Simulation summary

According to strained cells' levels (r2SCAN, without spin-orbit coupling), Ga4GeSb2Se (I-42m) has a valence-band deformation potential of 1.8 eV.

According to strained cells' levels (r2SCAN, without spin-orbit coupling), MgHfN2 (I4_1/amd) has a valence-band deformation potential of 2.6 eV.

According to strained cells' levels (r2SCAN, without spin-orbit coupling), Mg2BN2Br (C2/c) has a valence-band deformation potential of 2.0 eV.

At the strained cells' levels (r2SCAN, without spin-orbit coupling) level, MgZn3Sb4 (Pc) (temperature: 600, bands: hse06, carriers: holes, doping: 19) shows a valence-band deformation potential of 1.6 eV.

According to strained cells' levels (r2SCAN, without spin-orbit coupling), ZnAlAsSe (R3m) has a valence-band deformation potential of 2.8 eV.

According to strained cells' levels (r2SCAN, without spin-orbit coupling), ordered HgAs1.5P0.5 (P2_12_12_1) (temperature: 600, bands: hse06, carriers: holes, doping: 19) has a valence-band deformation potential of 2.0 eV.

At the strained cells' levels (r2SCAN, without spin-orbit coupling) level, SnGeTeSe (Pmn21) (temperature: 900, bands: hse06, carriers: holes, doping: 19) shows a valence-band deformation potential of 2.8 eV.

At the strained cells' levels (r2SCAN, without spin-orbit coupling) level, 1T-HfSe2 (P-3m1) (temperature: 600, bands: hse06, carriers: holes, doping: 19) shows a valence-band deformation potential of 2.5 eV.